Ta3TeS (space group Cmcm) was studied in LDA (VWN), where its calculated E_gap equals 0.00 eV.
Within r2SCAN+U shifted to the HSE06 gap, Li2Mn3GaO8 (space group C2/m) is found to have a principal refractive index at 589 nm (14° from a) of 2.17, a 589 nm refractive index for polarization 47° off the c-axis of 2.27 and a n (E ∥ b, λ = 589 nm) of 2.35.
Within r2SCAN+U, BaLa2CuO5 (space group I4cm) is found to have an average spin moment ms per Cu site including the moments it induces of 1 Bohr magnetons.
RhHf2N2 (space group I4/mmm) was studied in r²SCAN, where its N(EF) equals 0.26 per eV per atom.
Within r2SCAN+rVV10, a rhombohedral Bi3Se4 (0001)/rhombohedral ZnSnF6 (01-12) stack (remark: this method failed a lab check: work of separation) is found to have a separation work of 0.23 J/m2.
Nb2CSi (space group P63/mmc) was studied in PBEsol+SOC, where its electronic density of states near the Fermi level (within about 0.2 eV) equals 0.352 states/eV per atom.
Within r²SCAN, La2ScAg (space group Imm2) is found to have a L* value of 83, a redness (a*) of 1, a colour coordinate b* of 0.00 and a CIELAB chroma C* of 1.
γ-TeO2 (space group P212121) (+6.75% shear strain between [010] and [100]) was studied in r²SCAN, where its strain-induced change in total energy equals 6.438 meV/atom and its shear stress σs equals 1.925 GPa.
Within r²SCAN, Ba3SrTa2O9 (space group P63/mmc) is found to have a hole effective mass mh* in the (001) plane of 2.3 m_0 and a mh* along c of 38 m_0.
NaSbTe2 (space group R-3m) was studied in the RPA on formation and cohesion (on r2SCAN's orbitals), where its cohesive energy E_coh from ACFDT-RPA equals 2.57 eV/atom and its ACFDT-RPA formation energy equals -0.52 eV/atom.
Within PBE0, a silicon-for-hafnium substitution in HfZrO4 (space group Pc) (alloy with ordered site occupancy) (remark: some electrons of Si_Hf(-2) may be the host's own) is found to have a (-/2-) charge transition level above the VBM of 5.36 eV.
Within r²SCAN, Ta6InSb (space group Pm-3) is found to have a bare conduction-electron plasma energy Ep of 3.73 eV, a lowest plasmon excitation energy of 20.11 eV, an absorptance averaged over the solar spectrum in the opaque limit of 43 %, a fraction of daylight transmitted by a 10-nm-thick film of 18 % and an average interband dielectric loss factor ε″ over the 800–2500 nm band of 32.
AgBiSnS3 (space group P2_1/m) was studied in r2SCAN+rVV10, where its vibrational free energy F_vib at T = 50 K equals 23 meV/atom, its vibrational free energy F_vib at T = 100 K equals 16 meV/atom, its vibrational free energy F_vib at T = 200 K equals -12 meV/atom, its vibrational free energy F_vib at T = 298 K equals -51 meV/atom, its vibrational free energy F_vib at T = 600 K equals -213 meV/atom and its vibrational free energy F_vib at T = 1000 K equals -488 meV/atom.
Within r2SCAN+rVV10, Zr3SeS5 (space group P31m) is found to have a K0 of 36 GPa.
Within HSE06, RaSi4O9 (space group P-6c2) is found to have a calculated E_gap of 6.06 eV.
Li4Ta3NbO12 (space group R3) (for T = 300 K) was studied in r²SCAN, where its frequency below which phonons contribute 50% of κL equals 71 cm⁻¹ and its frequency below which phonons contribute 90% of κL equals 144 cm⁻¹.
Zr3MnPd4 (space group P4/mmm) was studied in MS-PBEl (remark: doubtful: it includes the strain energy of another functional's geometry), where its ΔEf equals -0.61 eV/atom.
UNCl (space group P4/nmm) (for T = 600 K) was studied in r²SCAN, where its frequency below which phonons contribute 50% of κL equals 91 cm⁻¹ and its frequency below which phonons contribute 90% of κL equals 456 cm⁻¹.
Within r²SCAN, BaFe2S3 (space group Pm) is found to have a ΔE to next VB (same spin) of 0.00 eV.
LuPdSn2 (space group P4/nmm) was studied in PET-OMat-S (machine-learned potential), where its Voigt–Reuss–Hill shear modulus equals 26.36 GPa, its aggregate Young's modulus Y (VRH) equals 69.85 GPa, its elastic constant C11 equals 94.84 GPa, its elastic constant C12 equals 46.45 GPa, its elastic constant C13 equals 52.13 GPa and its elastic constant C33 equals 110.6 GPa.
Within HSE06, Na3Sr2EuBiAs2 (space group Amm2) is found to have a calculated minimum direct energy gap of 0.93 eV.
Within r2SCAN+rVV10 and r2SCAN, AsOF3 (space group P1) is found to have a Frohlich constant for electrons of 2.88, a stabilisation energy of the electron polaron of 159 meV, an electron-polaron mass m_pol of 1.3 m_0, a hole Fröhlich parameter αh of 6.66 and a mean LO phonon frequency ωLO of 53 meV.
InAl2Sb3 (space group Cc) was studied in r2SCAN+rVV10, where its average volume per atom equals 30.8 A^3/atom.
ZrFe4Si2 (space group Pnnm) was studied in r²SCAN, where its average volume per atom equals 13.4 A^3/atom.
Within r2SCAN+rVV10, C4H11BBrF4N (space group P2_1/m) is found to have an energy spacing of the two uppermost valence bands of 0.39 eV.
Bi3SeS3 (space group P2_1/m) was studied in HSE06+SOC, where its 300 K undoped thermopower along the axis of third-highest σ equals -7 μV K⁻¹, its 600 K undoped thermopower along the axis of third-highest σ equals -20 μV K⁻¹ and its 900 K undoped thermopower along the axis of third-highest σ equals -37 μV K⁻¹.
Li4Sr3Sb4 (space group Immm) was studied in r2SCAN+rVV10, where its distance between nearest antimony atoms equals 2.85 Å, its minimum Li–Sb interatomic distance equals 2.87 Å, its minimum Sr–Sb interatomic distance equals 3.34 Å and its minimum Li–Sr interatomic distance equals 3.38 Å.
Sc2Te3 (space group C2/m) was studied in r2SCAN+rVV10, where its electron effective mass m* equals 0.38 m_0.
Ag3ScCl6 (space group R-3) was studied in r2SCAN shifted to the HSE06 gap, where its refractive index n (λ → ∞) equals 1.93, its optical permittivity ε_opt equals 3.73, its 589 nm refractive index equals 1.98, its Δn (long-wavelength limit) equals 0.021, its 589 nm birefringence equals 0.022 and its Abbe value equals 25.
RbNa2MnCl6 (space group P1) was studied in r2SCAN+U+rVV10, where its valence-band effective DOS at 300 K equals 3.1e+20 cm^-3, its ΔE to next VB (same spin) equals 0.43 eV and its energy separation between the spin-up and spin-down valence-band maxima equals 0.44 eV.
the UPtGe (001) surface (space group Imm2) (half a layer of Pt termination above U) was studied in r²SCAN, where its work function φ equals 3.79 eV.
Within r2SCAN+rVV10 and r2SCAN, In3AsSe6 (space group P-1) is found to have a band center of the strongest IR absorption of 191 cm⁻¹, a band strength A of the most intense IR absorption of 294 km/mol, a total infrared absorption intensity of 2542 km/mol and a frequency of the highest polar LO mode of 256 cm⁻¹.